DFT results

* cubic ReTeS [F-43m], holes in the valence band: r2SCAN + spin-orbit coupling (remark: The undoped crystal's own electrons and holes change the coefficient by 10 μV/K or more up to 10¹⁹ per cm³ at 300 K, up to 10¹⁹ at 600 K and up to 10²⁰ at 900 K, and the second set's often at heavier doping and lower temperature too. Those values hang on the gap, and on giving electrons and holes the same relaxation time. r2SCAN usually makes a gap too narrow. HSE06 gives these bands a gap of 0.43 eV) maximum power factor divided by relaxation time at room temperature 4.8 ×10¹⁰ W/(m K² s), maximum power factor divided by relaxation time at 600 K 13 ×10¹⁰ W/(m K² s), maximum power factor divided by relaxation time at 900 K 23 ×10¹⁰ W/(m K² s)
* VOF3 [P21/c], holes: r2SCAN + spin-orbit coupling (remark: The holes are so heavy that they may hop rather than move in bands, which the calculation assumes) maximum power factor divided by relaxation time at room temperature 6.4 ×10¹⁰ W/(m K² s), maximum power factor divided by relaxation time at 600 K 5.8 ×10¹⁰ W/(m K² s), maximum power factor divided by relaxation time at 900 K 5.4 ×10¹⁰ W/(m K² s)
* La3GaO6 [Cmc21], holes: r2SCAN + spin-orbit coupling (remark: The holes are so heavy that they may hop rather than move in bands, which the calculation assumes) maximum power factor divided by relaxation time at room temperature 9.2 ×10¹⁰ W/(m K² s), maximum power factor divided by relaxation time at 600 K 12 ×10¹⁰ W/(m K² s), maximum power factor divided by relaxation time at 900 K 13 ×10¹⁰ W/(m K² s)
* rhombohedral PdCaF6 [R-3], holes in the valence band: HSE06 + spin-orbit coupling (remark: The holes are so heavy that they may hop rather than move in bands, which the calculation assumes) maximum power factor divided by relaxation time at room temperature 12 ×10¹⁰ W/(m K² s), maximum power factor divided by relaxation time at 600 K 10 ×10¹⁰ W/(m K² s), maximum power factor divided by relaxation time at 900 K 9.8 ×10¹⁰ W/(m K² s)
* PbBi4Te7 [P-3m1], holes: r2SCAN + spin-orbit coupling (remark: The undoped crystal's own electrons and holes change the coefficient by 10 μV/K or more up to 10¹⁹ per cm³ at 300 K, up to 10²⁰ at 600 K and up to 10²⁰ at 900 K, and the second set's often at heavier doping and lower temperature too. Those values hang on the gap, and on giving electrons and holes the same relaxation time. r2SCAN usually makes a gap too narrow. HSE06 gives these bands a gap of 0.07 eV) maximum power factor divided by relaxation time at room temperature 13 ×10¹⁰ W/(m K² s)
* trigonal As2Se3 [P-3m1], conduction-band electrons: r2SCAN + spin-orbit coupling (remark: The undoped crystal's own electrons and holes change the coefficient by 10 μV/K or more up to 10¹⁸ per cm³ at 600 K and up to 10¹⁹ at 900 K, and the second set's often at heavier doping and lower temperature too. Those values hang on the gap, and on giving electrons and holes the same relaxation time. r2SCAN usually makes a gap too narrow. HSE06 gives these bands a gap of 0.83 eV) max. power factor/τ (Seebeck magnitude ≥ 100 μV/K, T = 300 K) 11 ×10¹⁰ W/(m K² s), max. power factor/τ (Seebeck magnitude ≥ 100 μV/K, T = 600 K) 32 ×10¹⁰ W/(m K² s)
* tetragonal Li4NH [I41/a], conduction-band electrons: HSE06 + spin-orbit coupling maximum power factor divided by relaxation time at room temperature 19 ×10¹⁰ W/(m K² s), maximum power factor divided by relaxation time at 600 K 42 ×10¹⁰ W/(m K² s), maximum power factor divided by relaxation time at 900 K 67 ×10¹⁰ W/(m K² s)
* tetragonal AlLiTe2 [I-42d], holes in the valence band: r2SCAN + spin-orbit coupling max. power factor/τ (Seebeck magnitude ≥ 100 μV/K, T = 300 K) 7.4 ×10¹⁰ W/(m K² s)
* monoclinic BaBOF3 [P21/c], holes in the valence band: HSE06 + spin-orbit coupling (remark: The holes are so heavy that they may hop rather than move in bands, which the calculation assumes) maximum power factor divided by relaxation time at room temperature 6.5 ×10¹⁰ W/(m K² s), maximum power factor divided by relaxation time at 600 K 11 ×10¹⁰ W/(m K² s), maximum power factor divided by relaxation time at 900 K 12 ×10¹⁰ W/(m K² s)
* rhombohedral Cd5SeS4 [R3m], conduction-band electrons: r2SCAN + spin-orbit coupling maximum power factor divided by relaxation time at room temperature 1.5 ×10¹⁰ W/(m K² s), maximum power factor divided by relaxation time at 600 K 4.1 ×10¹⁰ W/(m K² s), maximum power factor divided by relaxation time at 900 K 7.7 ×10¹⁰ W/(m K² s)
* cubic AuSr2Sb [Fm-3m], holes in the valence band: HSE06 + spin-orbit coupling maximum power factor divided by relaxation time at room temperature 22 ×10¹⁰ W/(m K² s), maximum power factor divided by relaxation time at 600 K 66 ×10¹⁰ W/(m K² s), maximum power factor divided by relaxation time at 900 K 120 ×10¹⁰ W/(m K² s)
* hexagonal SnAgTm [P63mc], holes in the valence band: r2SCAN + spin-orbit coupling (remark: The undoped crystal's own electrons and holes change the coefficient by 10 μV/K or more up to 10²⁰ per cm³ at 300 K, up to 10²¹ at 600 K and up to 10²¹ at 900 K, and the second set's often at heavier doping and lower temperature too. Those values, of which some even have their sign reversed, hang on the overlap, and on giving electrons and holes the same relaxation time. r2SCAN can close a real gap. In the DFT code and without spin-orbit coupling, HSE06 gives these bands no gap) maximum power factor divided by relaxation time at room temperature 0.18 ×10¹⁰ W/(m K² s), maximum power factor divided by relaxation time at 600 K 0.43 ×10¹⁰ W/(m K² s), maximum power factor divided by relaxation time at 900 K 0.83 ×10¹⁰ W/(m K² s)
* orthorhombic MgBaF4 [Cmc21], conduction-band electrons: HSE06 + spin-orbit coupling maximum power factor divided by relaxation time at room temperature 3.0 ×10¹⁰ W/(m K² s), maximum power factor divided by relaxation time at 600 K 8.4 ×10¹⁰ W/(m K² s), maximum power factor divided by relaxation time at 900 K 15 ×10¹⁰ W/(m K² s)
* BaGe [Cmcm], holes: r2SCAN + spin-orbit coupling (remark: The undoped crystal's own electrons and holes change the coefficient by 10 μV/K or more up to 10²⁰ per cm³ at 300 K, up to 10²¹ at 600 K and up to 10²¹ at 900 K, and the second set's often at heavier doping and lower temperature too. Those values, of which some even have their sign reversed, hang on the overlap, and on giving electrons and holes the same relaxation time. r2SCAN can close a real gap. HSE06 gives these bands no gap) maximum power factor divided by relaxation time at room temperature 0.55 ×10¹⁰ W/(m K² s), maximum power factor divided by relaxation time at 600 K 1.5 ×10¹⁰ W/(m K² s), maximum power factor divided by relaxation time at 900 K 1.2 ×10¹⁰ W/(m K² s)
* tetragonal BPSe4 [I-4], holes in the valence band: HSE06 + spin-orbit coupling max. power factor/τ (Seebeck magnitude ≥ 100 μV/K, T = 300 K) 2.9 ×10¹⁰ W/(m K² s), max. power factor/τ (Seebeck magnitude ≥ 100 μV/K, T = 600 K) 19 ×10¹⁰ W/(m K² s)
* monoclinic CdMg2Se3 [Cc], conduction-band electrons: r2SCAN + spin-orbit coupling maximum power factor divided by relaxation time at room temperature 1.8 ×10¹⁰ W/(m K² s), maximum power factor divided by relaxation time at 600 K 4.9 ×10¹⁰ W/(m K² s), maximum power factor divided by relaxation time at 900 K 8.8 ×10¹⁰ W/(m K² s)
* orthorhombic CaBaSi [Pnma], holes in the valence band: r2SCAN + spin-orbit coupling (remark: The undoped crystal's own electrons and holes change the coefficient by 10 μV/K or more up to 10¹⁹ per cm³ at 600 K and up to 10²⁰ at 900 K, and the second set's often at heavier doping and lower temperature too. Those values, of which some even have their sign reversed, hang on the gap, and on giving electrons and holes the same relaxation time. r2SCAN usually makes a gap too narrow. HSE06 gives these bands a gap of 0.68 eV) maximum power factor divided by relaxation time at room temperature 7.6 ×10¹⁰ W/(m K² s), maximum power factor divided by relaxation time at 600 K 18 ×10¹⁰ W/(m K² s)
* cubic TiCs2F6 [Fm-3m], holes in the valence band: r2SCAN + spin-orbit coupling (remark: The holes are so heavy that they may hop rather than move in bands, which the calculation assumes) maximum power factor divided by relaxation time at room temperature 2.5 ×10¹⁰ W/(m K² s), maximum power factor divided by relaxation time at 600 K 1.9 ×10¹⁰ W/(m K² s), maximum power factor divided by relaxation time at 900 K 2.0 ×10¹⁰ W/(m K² s)
* MgGa2SnAs4 [I-42m], holes: HSE06 + spin-orbit coupling max. power factor/τ (Seebeck magnitude ≥ 100 μV/K, T = 300 K) 6.4 ×10¹⁰ W/(m K² s), max. power factor/τ (Seebeck magnitude ≥ 100 μV/K, T = 600 K) 27 ×10¹⁰ W/(m K² s)
* orthorhombic AuNaO2 [Cmcm], conduction-band electrons: HSE06 + spin-orbit coupling maximum power factor divided by relaxation time at room temperature 11 ×10¹⁰ W/(m K² s), maximum power factor divided by relaxation time at 600 K 30 ×10¹⁰ W/(m K² s), maximum power factor divided by relaxation time at 900 K 54 ×10¹⁰ W/(m K² s)
* orthorhombic PdYAs [Pnma], conduction-band electrons: r2SCAN + spin-orbit coupling (remark: The undoped crystal's own electrons and holes change the coefficient by 10 μV/K or more up to 10¹⁹ per cm³ at 300 K, up to 10²⁰ at 600 K and up to 10²⁰ at 900 K, and the second set's often at heavier doping and lower temperature too. Those values hang on the gap, and on giving electrons and holes the same relaxation time. r2SCAN can close a real gap. HSE06 gives these bands a gap of 0.02 eV) maximum power factor divided by relaxation time at room temperature 18 ×10¹⁰ W/(m K² s), maximum power factor divided by relaxation time at 600 K 42 ×10¹⁰ W/(m K² s), maximum power factor divided by relaxation time at 900 K 59 ×10¹⁰ W/(m K² s)
* Ag2Ga2SeS3 [C2], holes: HSE06 + spin-orbit coupling max. power factor/τ (Seebeck magnitude ≥ 100 μV/K, T = 300 K) 12 ×10¹⁰ W/(m K² s)
* orthorhombic Pt3Rb2S4 [Fmmm], conduction-band electrons: HSE06 + spin-orbit coupling maximum power factor divided by relaxation time at room temperature 18 ×10¹⁰ W/(m K² s), maximum power factor divided by relaxation time at 600 K 36 ×10¹⁰ W/(m K² s), maximum power factor divided by relaxation time at 900 K 41 ×10¹⁰ W/(m K² s)
* 2H-MoS2 [P63/mmc], conduction-band electrons: HSE06 + spin-orbit coupling maximum power factor divided by relaxation time at room temperature 32 ×10¹⁰ W/(m K² s), maximum power factor divided by relaxation time at 600 K 74 ×10¹⁰ W/(m K² s), maximum power factor divided by relaxation time at 900 K 110 ×10¹⁰ W/(m K² s)